DFT results

## HfZrN2 [C2/m]
DFT-PBEsol results
conventional cell volume: 277.7 Å³
number of formula units Z: 6

## WRu3 [P6_3/mmc]
rSCAN results
conventional cell volume (8 atoms): 112.0 Å³

## YPt2InP [P4/nmm]
PET-MAD-S 1.6 (machine-learned potential) results
conventional cell volume (Z = 2): 195.4 Å³

## Mo3S2SeTe3 [Cm]
rVV10 results
conventional cell volume: 412.7 Å³
number of atoms in the cell: 18

## In4BSb5 [Imm2]
PET-OMAD-S (machine-learned potential) results
conventional cell volume (20 atoms): 609.8 Å³
volume per atom: 30.49 Å³

## Ir2VAl [Fm-3m]
DFT (LDA) results
conventional cell volume: 215.6 Å³
number of atoms in the cell: 16

## Mg3Sn2Se5 [R-3m]
DFT-HSE06 results
conventional cell volume (hexagonal axes): 700.8 Å³
number of atoms in the cell: 30

## RbYS2 [R3m]
DFT (LDA) results
conventional cell volume (hexagonal axes): 308.1 Å³
number of formula units Z: 3

## GdPd [Cmcm]
DFT (LDA) results
conventional cell volume (8 atoms): 170.2 Å³
volume per atom: 21.27 Å³

## ordered Sc0.25Al0.75N [P-43m]
DFT (LDA) results
conventional cell volume: 88.56 Å³
number of atoms in the cell: 8

## LaIrZn2Al [Imm2]
DFT-r2SCAN results
conventional cell volume: 193.0 Å³
number of atoms in the cell: 10

## Co13Ga6Al7 [R-3]
DFT-PBE results
conventional cell volume (hexagonal axes, Z = 3): 952.4 Å³
volume per atom: 12.21 Å³

## Li2CrF6 [P4_2/mnm]
DFT-PBEsol results
conventional cell volume: 184.6 Å³
number of atoms in the cell: 18
volume per atom: 10.25 Å³

## FrRbAg2Te2 [C2/m]
DFT-PBEsol results
conventional cell volume: 422.2 Å³
number of formula units Z: 2
volume per atom: 35.18 Å³

## CoRh3Bi4P4 [P1]
DFT-r2SCAN results
conventional cell volume (Z = 1): 230.7 Å³

## TiCo2Ni [P4/mmm]
EAM (force field) results
conventional cell volume (Z = 1): 49.98 Å³